Simulation summary

Tl2Na2TiTe4 (C222), on the lattice of Cs2Na2TiTe4 by r2SCANh → theoretical bandgap 2.06 eV
cubic calcium difluoride, Na-La pair (Na_Ca–La_Ca) by PBE0 → binding energy E_b (positive = bound) for (La_Ca–Na_Ca) (q = +1) formed from La_Ca (q = +1) + Na_Ca (q = 0) 0.21 eV, binding energy E_b (positive = bound) for (La_Ca–Na_Ca) (q = 0) formed from La_Ca (q = +1) + Na_Ca (q = -1) 0.60 eV, binding energy E_b (positive = bound) for (La_Ca–Na_Ca) (q = -1) formed from La_Ca (q = 0) + Na_Ca (q = -1) 0.10 eV
PtOsLa₄Br₂ (P2/m, #10) by r2SCAN+rVV10 → mean ε2 over 800–2500 nm (interband only, no Drude term) 16
Ga₂YLa (P4/mmm, #123) by DFT-r2SCAN → lanthanum 5d occupation number per atom 2.2, centre of gravity of the occupied La 5d states with respect to the Fermi energy -1.91 eV, lanthanum 4f occupation number per atom 0.2, centre of gravity of the occupied La 4f states with respect to the Fermi energy -1.04 eV, yttrium 4d occupation number per atom 2.1, centre of gravity of the occupied Y 4d states with respect to the Fermi energy -2.20 eV
Cu₂MgSc₃ (P4/mmm, #123) by DFT-r2SCAN → mean Bader atomic volume of scandium 13.5 Å3, mean Bader atomic volume of magnesium 22.8 Å3, mean Bader atomic volume of copper 25.8 Å3
tetragonal WO₃(001)/cubic Cs₂SnCl₆(100) by r2SCAN+rVV10 with HSE06 band edges → valence band offset E_v(WO₃) − E_v(Cs₂SnCl₆) -1.38 eV, conduction band offset E_c(WO₃) − E_c(Cs₂SnCl₆) -3.63 eV
InAs0.25P0.75/InAs on GaSb(001) by HSE06+SOC → conduction band offset E_c(InAs) − E_c(InAs₀.₂₅P₀.₇₅) -0.350 eV, valence band offset E_v(InAs₀.₂₅P₀.₇₅) − E_v(InAs) -0.156 eV, theoretical band gap of InAs₀.₂₅P₀.₇₅ 0.769 eV, theoretical band gap of InAs 0.263 eV
Zn₃CaBa₂Ge₄ (P-4m2, #115) by DFT-r2SCAN → maximum ρλ over the transport axes 191 ×10⁻¹⁶ Ω m²
amorphous Sn44Ga29In27 oxide by r2SCAN with HSE06's shift (remark: a learned potential made the glass) → RI at 633 nm 2.060
Sc4Hf2C3S3 (C2/c) by DFT-r2SCAN → V_zz at the Hf nucleus 5.00 ×10²¹ V/m², EFG asymmetry parameter η at the Hf site 0.08, magnitude of C_Q(Hf) 408 MHz, position of the highest-frequency peak in the hafnium NQR spectrum 87.3 MHz
Nb₂N₃(001) (P4₂/nmc, #137) by DFT-r2SCAN → surface energy σ 1.46 J/m2
ordered CaS₀.₅Se₀.₅ (P4/mmm, #123), biaxially strained by +0.75% in the (001) plane by BLYP+D3(BJ) → theoretical min. direct gap 2.401 eV
ordered Ta₀.₁Nb₀.₉ (P4/mmm, #123) by DFT-r2SCAN → maximum ρλ over the transport axes 5.67 ×10⁻¹⁶ Ω m²
Ru₃TaC(100) (Pm-3m, #221) by DFT-r2SCAN → surface energy σ 1.83 J/m2
AlCdB₄ (P6/mmm, #191) by DFT-r2SCAN → ΔE_f 0.18 eV per atom
Ga₆PAs₄Sb (P3m1, #156) by DFT-r2SCAN → lowest zone-center optical phonon frequency (negative if imaginary) 36.37 cm-1
SnSrTe₂ (P4/mmm, #123), CB electrons by HSE06+SOC → Seebeck coefficient α for a doping density of 1e+18/cm³ at 600 K -397 μV K⁻¹, Seebeck coefficient α for a doping density of 1e+19/cm³ at 600 K -226 μV K⁻¹, Seebeck coefficient α for a doping density of 1e+20/cm³ at 600 K -128 μV K⁻¹
GaPtNb (F-43m, #216), hole carriers by HSE06+SOC → maximum PF/τ at room temperature with a Seebeck coefficient of at least 100 μV/K in magnitude 21 ×10¹⁰ W/(m K² s)
Sc₆BiO₁₂ (R-3, #148) by DFT-r2SCAN → magnitude of C_Q(Sc) 18.0 MHz, position of the highest-frequency peak in the scandium NQR spectrum 3.54 MHz
potassium metaniobate (Amm2, #38), shear strain of +2.25% between the [001] and [100] directions by HISS → theoretical min. direct gap 5.236 eV
MnGe (P213) by DFT-r2SCAN → cell volume per atom 14.3 Å^3/atom
Al₂IrRu₂Mo (I4mm, #107) by DFT-r2SCAN → cell volume per atom 13.7 Å^3/atom
HfSe0.333S2.667 (P21/m), random alloy by r2SCAN+rVV10 → cell volume per atom 20.8 Å^3/atom
Zn₂Pt₂Sc (P2₁/m, #11) by DFT-r2SCAN → N_3d(E_F) of Sc in states/(eV·Sc atom) 0.62, N_5d(E_F) of Pt in states/(eV·Pt atom) 0.18, N_3d(E_F) of Zn in states/(eV·Zn atom) 0.008
InTeF (P21/m) by r2SCAN+rVV10 → shear modulus 6.9 GPa, Young's modulus of elasticity 19.1 GPa, Poisson's ratio 0.37, ρ 5.81 g/cm^3, bulk modulus (K) 21.1 GPa, universal elastic anisotropy index 13
Ga₄PAs₂Sb (I-4, #82) by DFT-PBEsol → lowest zone-center optical phonon frequency (negative if imaginary) 70.01 cm-1, average κ_L at room temperature 20.69 W/mK, lattice thermal conductivity perpendicular to the c axis at room temperature 21.41 W/mK, c-axis κ_lat at room temperature 19.25 W/mK, orientation-averaged phonon thermal conductivity at room temperature for isotopically pure material 21.09 W/mK
Pt₂LaSi (Cmcm, #63) by DFT-r2SCAN → CIE 1976 lightness 70, CIELAB red-green coordinate a* 6, colour coordinate b* 3, colour coordinate C* (CIELAB) 7
Ga₆ZrSc₂ (P6/mmm, #191) by DFT-r2SCAN → unscreened Drude plasma energy 4.53 eV, lowest principal unscreened plasma frequency 3.61 eV, first (lowest) plasmon energy 15.41 eV, opaque-surface solar absorptance α_sol 44 %, visible light transmittance of a 10 nm film 21 %, energy width ΔE of the hyperbolic window 0.00 eV
PdCo₈ (I4/mmm, #139) by DFT-r2SCAN → V_zz at the Pd nucleus 1.60 ×10²¹ V/m², EFG asymmetry parameter η at the Pd site 0.00, magnitude of C_Q(Pd) 25.5 MHz, position of the highest-frequency peak in the palladium NQR spectrum 7.66 MHz
Y₅P₄O (I4, #79) by DFT-r2SCAN → mean Bader atomic volume of yttrium 15.1 Å3, mean Bader atomic volume of phosphorus 30.1 Å3, mean Bader atomic volume of oxygen 18.1 Å3
RuFeZr₂ (P4/mmm, #123) by DFT-r2SCAN → V_zz at the Ru nucleus 0.42 ×10²¹ V/m², EFG asymmetry parameter η at the Ru site 0.00, magnitude of C_Q(Ru) 4.67 MHz, position of the highest-frequency peak in the ruthenium NQR spectrum 1.40 MHz
Hg₂Sn₂SeTe₃ (R-3m, #166) by PET-MAD-S 1.6 (machine-learned potential) → cell volume per atom 29.1 Å^3/atom